Calculated properties

When rhombohedral CoPtO2 (R-3m) is calculated with r2SCAN+U, the mean linear thermal expansion (100 K) is 2.4 ppm/K, the mean linear thermal expansion (200 K) is 4.2 ppm/K, the mean linear thermal expansion (300 K) is 5.4 ppm/K, the mean linear thermal expansion (400 K) is 6.2 ppm/K, the mean linear thermal expansion (500 K) is 6.6 ppm/K and the mean linear thermal expansion (700 K) is 7.1 ppm/K. When hexagonal Ti2ZnN (P6_3/mmc) is calculated with DFT (r2SCAN), the mean linear thermal expansion (1000 K) is 9.6 ppm/K and the mean linear thermal expansion (1300 K) is 9.7 ppm/K. When antiperovskite Ca3SnO (Pm-3m) is calculated with DFT (r2SCAN), the mean linear thermal expansion (1000 K) is 15.9 ppm/K. When chalcopyrite ZnSnP2 (I-42d) is calculated with DFT (r2SCAN), the mean linear thermal expansion (1000 K) is 7.2 ppm/K and the mean linear thermal expansion (1300 K) is 7.3 ppm/K. We ran r2SCAN+rVV10 on Bi2MnTe4 (R-3m) and found that its mean linear thermal expansion (1000 K) is 15.0 ppm/K. When α-TeO2 is calculated with DFT (r2SCAN), the mean linear thermal expansion (100 K) is 9.9 ppm/K, the mean linear thermal expansion (200 K) is 14.0 ppm/K, the mean linear thermal expansion (300 K) is 15.4 ppm/K, the mean linear thermal expansion (400 K) is 15.9 ppm/K, the mean linear thermal expansion (500 K) is 16.2 ppm/K and the mean linear thermal expansion (700 K) is 16.4 ppm/K. In the lab, it shows a linear thermal expansion coefficient of 17.7 10⁻⁶/K (paratellurite, single crystal, along a, 293 K). When tetragonal HfNi2Si2 (I4/mmm) is calculated with DFT (r2SCAN), the mean linear thermal expansion (100 K) is 5.1 ppm/K, the mean linear thermal expansion (200 K) is 7.9 ppm/K, the mean linear thermal expansion (300 K) is 9.0 ppm/K, the mean linear thermal expansion (400 K) is 9.5 ppm/K, the mean linear thermal expansion (500 K) is 9.8 ppm/K and the mean linear thermal expansion (700 K) is 10.0 ppm/K. When NASICON-type AgTi2(PO4)3 is calculated with DFT (r2SCAN), the mean linear thermal expansion (100 K) is -1.4 ppm/K, the mean linear thermal expansion (200 K) is -0.6 ppm/K, the mean linear thermal expansion (300 K) is 0.2 ppm/K, the mean linear thermal expansion (400 K) is 0.7 ppm/K, the mean linear thermal expansion (500 K) is 1.1 ppm/K and the mean linear thermal expansion (700 K) is 1.6 ppm/K. When tetragonal Sc4Ge2O (I4/mmm) is calculated with DFT (r2SCAN), the mean linear thermal expansion (100 K) is 9.4 ppm/K, the mean linear thermal expansion (200 K) is 12.5 ppm/K, the mean linear thermal expansion (300 K) is 13.5 ppm/K and the mean linear thermal expansion (400 K) is 14.0 ppm/K. We ran DFT (r2SCAN) on orthorhombic ScGe (Cmcm) and found that its mean linear thermal expansion (100 K) is 6.8 ppm/K, its mean linear thermal expansion (200 K) is 10.4 ppm/K, its mean linear thermal expansion (300 K) is 11.4 ppm/K, its mean linear thermal expansion (400 K) is 11.8 ppm/K, its mean linear thermal expansion (500 K) is 12.0 ppm/K and its mean linear thermal expansion (700 K) is 12.2 ppm/K. We ran r2SCAN+rVV10 on rock-salt LaSb (Fm-3m) and found that its mean linear thermal expansion (1000 K) is 9.5 ppm/K and its mean linear thermal expansion (1300 K) is 9.4 ppm/K. We ran r2SCAN+U on tetragonal Gd2Mo2O7 (I4_1/a) and found that its mean linear thermal expansion (100 K) is 5.4 ppm/K, its mean linear thermal expansion (200 K) is 7.9 ppm/K, its mean linear thermal expansion (300 K) is 9.2 ppm/K, its mean linear thermal expansion (400 K) is 9.8 ppm/K, its mean linear thermal expansion (500 K) is 10.2 ppm/K and its mean linear thermal expansion (700 K) is 10.5 ppm/K. We ran DFT (r2SCAN) on chalcopyrite CuInS2 (I-42d) and found that its mean linear thermal expansion (1000 K) is 10.2 ppm/K and its mean linear thermal expansion (1300 K) is 10.2 ppm/K. We ran DFT (r2SCAN) on L12 TiRh3 and found that its mean linear thermal expansion (100 K) is 5.6 ppm/K, its mean linear thermal expansion (200 K) is 8.2 ppm/K, its mean linear thermal expansion (300 K) is 8.9 ppm/K, its mean linear thermal expansion (400 K) is 9.2 ppm/K, its mean linear thermal expansion (500 K) is 9.3 ppm/K and its mean linear thermal expansion (700 K) is 9.5 ppm/K. We ran DFT (r2SCAN) on ZrO2 (Pca21) and found that its mean linear thermal expansion (1300 K) is 9.4 ppm/K. When tetragonal Pd5AgP (P4/mmm) is calculated with DFT (r2SCAN), the mean linear thermal expansion (1000 K) is 14.0 ppm/K. When tetragonal Ta5Ge3 (I4/mcm) is calculated with DFT (r2SCAN), the mean linear thermal expansion (1000 K) is 8.1 ppm/K and the mean linear thermal expansion (1300 K) is 8.1 ppm/K. We ran DFT (r2SCAN) on chalcopyrite MgSiP2 (I-42d) and found that its mean linear thermal expansion (1000 K) is 5.2 ppm/K and its mean linear thermal expansion (1300 K) is 5.3 ppm/K. When cubic Hf3TiN4 (Pm-3m) is calculated with DFT (r2SCAN), the mean linear thermal expansion (1000 K) is 8.1 ppm/K and the mean linear thermal expansion (1300 K) is 8.2 ppm/K. We ran DFT (r2SCAN) on rhombohedral GaAlP2 (R3m) and found that its mean linear thermal expansion (100 K) is 0.7 ppm/K, its mean linear thermal expansion (200 K) is 3.2 ppm/K, its mean linear thermal expansion (300 K) is 4.4 ppm/K, its mean linear thermal expansion (400 K) is 4.9 ppm/K, its mean linear thermal expansion (500 K) is 5.2 ppm/K and its mean linear thermal expansion (700 K) is 5.5 ppm/K. When Ba3ZnSb2O9 (P63/mmc) is calculated with DFT (r2SCAN), the mean linear thermal expansion (100 K) is 8.8 ppm/K, the mean linear thermal expansion (200 K) is 11.7 ppm/K, the mean linear thermal expansion (300 K) is 12.9 ppm/K, the mean linear thermal expansion (400 K) is 13.5 ppm/K, the mean linear thermal expansion (500 K) is 13.9 ppm/K and the mean linear thermal expansion (700 K) is 14.2 ppm/K.